First-principles data

Compound & Functional & Remark & Result & observed \\
\hline
In$_{0.125}$Ga$_{0.875}$As$_{0.0625}$Sb$_{0.9375}$/GaSb heterostructure on a (110) GaSb substrate & HSE06+SOC & - & electron barrier from the first layer into the second 0.156 eV; hole barrier from the first layer into the second 0.019 eV; calculated first layer's gap 0.419 eV; calculated second layer's gap 0.593 eV & - \\
Ga$_{0.3125}$In$_{0.6875}$P/Ge heterostructure on a (110) Ge substrate & HSE06+SOC & this method failed a lab check: barrier for electrons & electron barrier from the first layer into the second -0.108 eV & - \\
β-Ga$_{1.75}$Al$_{0.25}$O$_{3}$/β-Al$_{0.25}$In$_{0.25}$Ga$_{1.5}$O$_{3}$ heterostructure on a ($\bar{2}$01) β-Ga$_{2}$O$_{3}$ substrate & a dielectric-dependent hybrid+SOC & - & electron barrier from the first layer into the second -0.091 eV; calculated first layer's gap 5.247 eV; calculated second layer's gap 5.051 eV & - \\
Mg$_{0.4375}$Hg$_{0.5625}$S/Hg$_{0.125}$Cd$_{0.375}$Mg$_{0.5}$S heterostructure on a (001) InP substrate & HSE06+SOC & - & electron barrier from the first layer into the second 0.585 eV; hole barrier from the first layer into the second 0.317 eV; calculated first layer's gap 1.735 eV; calculated second layer's gap 2.637 eV & - \\
Ga0.5625Al0.4375P/AlP0.5As0.5 heterostructure on a (001) AlP0.5As0.5 substrate & HSE06+SOC & - & electron barrier from the first layer into the second -0.071 eV; hole barrier from the first layer into the second 0.145 eV; calculated first layer's gap 1.986 eV; calculated second layer's gap 2.060 eV & - \\
GaAs/ZnSe heterostructure on a (110) GaAs substrate & HSE06+SOC & this method failed a lab check: barrier for electrons & electron barrier from the first layer into the second 0.068 eV & the interface of GaAs with ZnSe: conduction band offset = 0.05 eV (in size, crystalline ZnSe on GaAs(100), photoemission) \\
In$_{0.125}$Ga$_{0.875}$As$_{0.1875}$P$_{0.8125}$/GaP heterostructure on a (001) GaP substrate & HSE06+SOC & - & electron barrier from the first layer into the second 0.050 eV; hole barrier from the first layer into the second 0.241 eV; calculated first layer's gap 1.926 eV; calculated second layer's gap 2.218 eV & - \\
Al0.375Ga0.625As/Al0.25Ga0.75As on GaAs(110) & HSE06+SOC & - & electron barrier from the first layer into the second -0.116 eV; hole barrier from the first layer into the second -0.071 eV; calculated first layer's gap 1.811 eV; calculated second layer's gap 1.624 eV & - \\